{"compound": "TiO2(112) (I41/amd)/cubic AlAs(110) interface", "method": "r²SCAN+rVV10", "work of separation W_sep [J/m^2]": 0.90, "shortest interfacial contact distance [Å]": 1.74, "dipole potential step across the interface [eV]": -0.15}
{"compound": "cubic MgS(100)/cubic CdS(100) interface", "method": "r²SCAN+rVV10", "work of separation W_sep [J/m^2]": 0.441, "shortest interfacial contact distance [Å]": 2.65, "dipole potential step across the interface [eV]": -0.623}
{"compound": "bct In(101)/hexagonal WS2(0001) interface", "method": "r²SCAN+rVV10", "remark": "this method failed a lab check: work of separation", "work of separation W_sep [J/m^2]": 0.465}
{"compound": "Pnnm CaBr2(010) on Pm-3m BaSnO3(100), fit 2", "method": "r²SCAN+rVV10", "work of separation W_sep [J/m^2]": 1.18, "shortest interfacial contact distance [Å]": 2.46, "dipole potential step across the interface [eV]": 3.15}
{"compound": "tetragonal WSi2(101)/rhombohedral Bi2Se3(0001) interface", "method": "r²SCAN+rVV10", "remark": "this method failed a lab check: work of separation", "work of separation W_sep [J/m^2]": 0.66}
{"compound": "monoclinic NbSb2(10-1)/monoclinic La2SiO5(10-1) interface", "method": "r²SCAN+rVV10", "remark": "this method failed a lab check: work of separation", "work of separation W_sep [J/m^2]": 0.44}
{"compound": "orthorhombic Sr2Ta2O7(010)/cubic Ge(110) interface, coincidence cell 2", "method": "r²SCAN+rVV10", "work of separation W_sep [J/m^2]": 0.428, "shortest interfacial contact distance [Å]": 2.06, "dipole potential step across the interface [eV]": -1.27}
{"compound": "P-4m2 InGaAs2(112) [zincblende (110)] on F-43m HoAuSn(110)", "method": "r²SCAN+rVV10", "work of separation W_sep [J/m^2]": 1.42, "shortest interfacial contact distance [Å]": 2.65, "dipole potential step across the interface [eV]": 0.43}